Crystal & Space group & Theory & Splitting of the top two valence bands [eV] \\
\hline
monoclinic ordered Mg0.5Zn0.5S & #8 & r²SCAN & 0.00 \\
orthorhombic Ag1 K1 La2 S4 & #63 & r2SCAN+rVV10 & 0.03 \\
tetragonal P1 Pr1 S4 & #142 & r²SCAN & 0.00 \\
YHI2 & R3m & r2SCAN+rVV10 & 0.34 \\
Nd2W2O9 & P21/c & r²SCAN & 0.00 \\
Na3Cd2Cl7 & Cmc21 & r²SCAN & 0.00 \\
Mg3UN4 & I4/mmm & r²SCAN & 0.83 \\
BaSnGe3O9 & P-6c2 & r²SCAN & 0.02 \\
cubic Ac2 O7 Pb2 & #227 & r²SCAN & 0.00 \\
monoclinic C16H16N2 & #9 & r2SCAN+rVV10 & 0.00 \\
monoclinic As1 F1 O4 Ti1 & #15 & r²SCAN & 0.18 \\
monoclinic disodium phosphonate (Na2HPO3) & #14 & r²SCAN & 0.00 \\
orthorhombic Ag1 P1 S1 & #62 & r²SCAN & 0.20 \\
rhombohedral ordered FrI0.5Br0.5 & #166 & r2SCAN+rVV10 & 0.00 \\
trigonal Cl6 Rb1 Y1 Zn1 & #163 & r2SCAN+rVV10 & 0.00 \\
orthorhombic ordered Cs0.2Rb0.8H & #71 & r2SCAN+rVV10 & 0.01 \\
Tl2Zn(SeO4)2·6H2O & P21/c & r²SCAN & 0.00 \\
orthorhombic Ag2 Br2 Cl1 Na1 & #36 & r2SCAN+rVV10 & 0.00 \\
rhombohedral Br6 Ca1 Pb2 & #166 & r2SCAN+rVV10 & 0.08 \\
rhombohedral O2 Rb1 Tm1 & #166 & r²SCAN & 0.00 \\
triclinic C16H11NO2 & #2 & r2SCAN+rVV10 & 0.05 \\
triclinic C14H14Br4O5 & #2 & r2SCAN+rVV10 & 0.01 \\
monoclinic Cl3 H2 Tl1 & #15 & r²SCAN & 0.00 \\
orthorhombic I3 K3 O2 Rb4 & #71 & r2SCAN+rVV10 & 0.03 \\